Simulation summary

[r2SCAN meta-GGA] Ba3Sr2Au2 in C2/m: distance between the nearest strontium and gold atoms = 3.20 Å, distance between the nearest barium and gold atoms = 3.33 Å
[r2SCAN with HSE06 band edges] Er3Si5 contact to zinc sulfide (110) (remark: this method failed a lab check: a barrier's change between two contacts on one III–V crystal; this method failed a lab check: a barrier's change between two nitrides or other such compounds on Si or Ge; 4f levels left out): Schottky barrier height for electrons = 1.15 eV, Schottky barrier height for holes = 2.21 eV
[r2SCAN+rVV10] (2 1 0)-oriented ordered In0.75Ga0.25Sb surface in No. 215, Sb termination above 2 In, from the bulk band edges: surface IP = 4.34 eV
[r2SCAN meta-GGA] LuAuIn in No. 189: elastic constant C11 = 169 GPa, elastic constant C12 = 63.7 GPa, elastic constant C13 = 85.1 GPa, elastic constant C33 = 105 GPa, elastic constant C44 = 69.0 GPa
[SCAN] NbCu7 in Fm-3m: net magnetization = 0.25 Bohr magnetons per atom
[r2SCAN meta-GGA] YRhPdAu in Pmmm: interband ε_2 at 0.5 eV = 24, interband ε_2 at 0.75 eV = 14, interband ε_2 at 1 eV = 10, interband ε_2 at 1.25 eV = 17, interband ε_2 at 1.5 eV = 16, interband ε_2 at 2 eV = 22
[r2SCAN+rVV10] Bi2Sn3Te6 in No. 166, neutral tellurium vacancy (VTe), Te-rich: formation enthalpy = 1.76 eV
[r2SCAN shifted to the HSE06 gap] K8Pd3H8 in No. 12: RI at 589 nm (27° from the c axis) = 2.48, refractive index n along [010] at λ = 589 nm = 2.39, principal refractive index at 589 nm (47° from a) = 2.72
[HSE06 hybrid DFT] In2Al3P5 in Cm, neutral P vacancy (site 3 of 5), 30-atom cell (remark: doubtful: a hybrid seldom loses a moment, so this one has probably kept a false state from its start): computed widest band gap in the vicinity of the Fermi level = 1.261 eV, computed energy gap between occupied and unoccupied states = 0.000 eV, total spin magnetic moment of the cell = 0.000 μB, maximum local spin moment = 0.000 μB
[r2SCAN+rVV10] RbTlSe2 in No. 140: number of electrons in occupied 4p states per Rb atom = 6.0, barycentre of the filled part of the Rb 4p band referenced to the valence band edge E_v = -10.35 eV, number of electrons in occupied 6s states per Tl atom = 1.2, barycentre of the filled part of the Tl 6s band referenced to the valence band edge E_v = -5.79 eV, number of electrons in occupied 6p states per Tl atom = 1.5, number of electrons in occupied 4p states per Se atom = 4.7
[r2SCAN meta-GGA] Ca3MgAg2 in No. 123: product of resistivity and electron mean free path along the least favourable axis = 12.1 ×10⁻¹⁶ Ω m²
[r2SCAN meta-GGA] Na2ZnSi3O8 in P21: elastic constant C44 = 25.8 GPa, elastic constant C55 = 33.5 GPa, elastic constant C66 = 51.5 GPa, elastic constant C15 = -8.0 GPa, elastic constant C25 = -3.0 GPa, elastic constant C35 = -5.4 GPa
[r2SCAN+rVV10] Fm-3m MgO(100) on P42/mnm IrO2(110) (remark: this method missed its lab check): out-of-plane electronic dielectric constant of the film = 3.02
[SG4] (11-20)-oriented MgCd2STe2 surface in No. 156, 11.0 Å film: surface IP = 5.41 eV
[r2SCAN+rVV10] KAgSn2Cl6 in No. 1: effective mass of holes in a direction inclined at 16° to [110] = 0.92 m0, effective mass of holes in a direction inclined at 15° to [101] = 1.2 m0, effective mass of holes in a direction inclined at 9° to [1−1−1] = 3.8 m0
[r2SCAN with HSE06 band edges] KZn2(BO3)Cl2 in No. 155, oxygen vacancy (VO), in the growth that favours it most (remark: further charges may be stable): formation energy for E_F in the middle of the band gap = 1.97 eV